First-principles data

Zn3Pt2Ba (C2/m)
functional: r²SCAN
resistivity times mean free path along worst axis: 51.3 ×10⁻¹⁶ Ω m²

MnY3Te (P21/m)
functional: r2SCAN+rVV10
resistivity times mean free path along worst axis: 90.8 ×10⁻¹⁶ Ω m²

hcp Ni (P63/mmc)
functional: r²SCAN
resistivity times mean free path along worst axis: 5.66 ×10⁻¹⁶ Ω m²
spin polarisation of current: 26 %

Zn5Ni4Co (P4/mmm)
functional: r²SCAN
resistivity times mean free path along worst axis: 12.2 ×10⁻¹⁶ Ω m²
spin polarisation of current: 36 %

InIrCa (Pnma)
functional: r²SCAN
resistivity times mean free path along worst axis: 19.8 ×10⁻¹⁶ Ω m²

Mo14VZr (Cmmm)
functional: r²SCAN
resistivity times mean free path along worst axis: 9.65 ×10⁻¹⁶ Ω m²

PtNi2Sc4 (R-3m)
functional: r²SCAN
resistivity times mean free path along worst axis: 15.3 ×10⁻¹⁶ Ω m²

RuNi3La2Sb4 (P-4m2)
functional: r²SCAN
resistivity times mean free path along worst axis: 36.1 ×10⁻¹⁶ Ω m²
spin polarisation of current: 13 %

InRh2Ca2 (C2/c)
functional: r²SCAN
resistivity times mean free path along worst axis: 29.2 ×10⁻¹⁶ Ω m²

Mg2TiRh4Sn (P4/mmm)
functional: r²SCAN
resistivity times mean free path along worst axis: 26.2 ×10⁻¹⁶ Ω m²

NiLaGe2 (Cmmm)
functional: r²SCAN
resistivity times mean free path along worst axis: 49.3 ×10⁻¹⁶ Ω m²

Y2PSe (R-3m)
functional: r²SCAN
resistivity times mean free path along worst axis: 25.0 ×10⁻¹⁶ Ω m²

Ni2Ca5As (I4/mcm)
functional: r²SCAN
resistivity times mean free path along worst axis: 112 ×10⁻¹⁶ Ω m²

Al5Zn3 (P-1)
functional: r²SCAN
resistivity times mean free path along worst axis: 12.4 ×10⁻¹⁶ Ω m²

PdHf6Ge2 (P-62m)
functional: r²SCAN
resistivity times mean free path along worst axis: 36.8 ×10⁻¹⁶ Ω m²

PdIr4La8 (C2/m)
functional: r²SCAN
resistivity times mean free path along worst axis: 29.6 ×10⁻¹⁶ Ω m²
spin polarisation of current: 24 %

WBe12 (I4/mmm)
functional: r²SCAN
resistivity times mean free path along worst axis: 30.8 ×10⁻¹⁶ Ω m²

Ir2TiMg2 (Cmmm)
functional: r²SCAN
resistivity times mean free path along worst axis: 30.6 ×10⁻¹⁶ Ω m²

AlCu3Zr2 (P63/mmc)
functional: r²SCAN
resistivity times mean free path along worst axis: 14.0 ×10⁻¹⁶ Ω m²
spin polarisation of current: -27 %

NiLa2B10 (Pbam)
functional: r²SCAN
resistivity times mean free path along worst axis: 33.2 ×10⁻¹⁶ Ω m²

Ag2PtBa2 (C2/m)
functional: r²SCAN
resistivity times mean free path along worst axis: 39.5 ×10⁻¹⁶ Ω m²

Zr2Ni2In (P4/mbm)
functional: r²SCAN
resistivity times mean free path along worst axis: 29.3 ×10⁻¹⁶ Ω m²

La3Sb2Te (P-3m1)
functional: r2SCAN+rVV10
resistivity times mean free path along worst axis: 33.3 ×10⁻¹⁶ Ω m²

RhMoV (P4/nmm)
functional: r²SCAN
resistivity times mean free path along worst axis: 27.8 ×10⁻¹⁶ Ω m²